Calculated properties

formula; space group; method; result
orthorhombic barium metasilicate; -; DFT (r2SCAN); "average Bader volume per Ba atom 25.5 Å³; average Bader volume per Si atom 2.8 Å³; average Bader volume per O atom 17.4 Å³"
CaIrZn; C2/m; DFT (r2SCAN); "average Bader volume per Ca atom 14.1 Å³; average Bader volume per Ir atom 28.3 Å³; average Bader volume per Zn atom 19.2 Å³"
Ba2Ag3AuBi4; P-4m2; r2SCAN+rVV10; "average Bader volume per Ba atom 29.0 Å³; average Bader volume per Ag atom 24.0 Å³; average Bader volume per Au atom 27.3 Å³; average Bader volume per Bi atom 32.5 Å³"
tetragonal double perovskite strontium zinc tungstate; -; DFT (r2SCAN); "average Bader volume per Sr atom 15.8 Å³; average Bader volume per Zn atom 8.4 Å³; average Bader volume per W atom 8.4 Å³; average Bader volume per O atom 12.7 Å³"
Fe2Rh3; P-3m1; DFT (r2SCAN); "average Bader volume per Fe atom 10.8 Å³; average Bader volume per Rh atom 15.4 Å³"
ScNiZn; Pnma; DFT (r2SCAN); "average Bader volume per Sc atom 11.2 Å³; average Bader volume per Ni atom 18.4 Å³; average Bader volume per Zn atom 16.2 Å³"
TlBa2YS5; Cmc21; r2SCAN+rVV10; "average Bader volume per Tl atom 22.4 Å³; average Bader volume per Ba atom 25.9 Å³; average Bader volume per Y atom 14.8 Å³; average Bader volume per S atom 30.1 Å³"
Y4RhSe3; Cmmm; DFT (r2SCAN); "average Bader volume per Y atom 16.0 Å³; average Bader volume per Rh atom 33.3 Å³; average Bader volume per Se atom 32.4 Å³"
Hf3TaMn3Fe5; P3m1; DFT (r2SCAN); "average Bader volume per Hf atom 14.3 Å³; average Bader volume per Ta atom 16.9 Å³; average Bader volume per Mn atom 13.9 Å³; average Bader volume per Fe atom 14.3 Å³"
Pa2N2Po; I4/mmm; DFT (r2SCAN); "average Bader volume per Pa atom 20.0 Å³; average Bader volume per N atom 12.8 Å³; average Bader volume per Po atom 36.6 Å³"
ordered MoTe1.5Se0.5; P-6m2; r2SCAN+rVV10; "average Bader volume per Mo atom 15.6 Å³; average Bader volume per Te atom 29.6 Å³; average Bader volume per Se atom 26.0 Å³"
SrLa2In6; P6/mmm; DFT (r2SCAN); "average Bader volume per Sr atom 20.6 Å³; average Bader volume per La atom 26.0 Å³; average Bader volume per In atom 31.1 Å³"